We ran r2SCAN+rVV10 on GaIn2TlSe4 (I222, orthorhombic) and found that its conventional cell volume is 426.1 Å³ and its number of formula units Z is 2.

When AlAuBa2 (Amm2, orthorhombic) is calculated with r2SCAN meta-GGA, the volume of the conventional unit cell (8 atoms) is 284.3 Å³.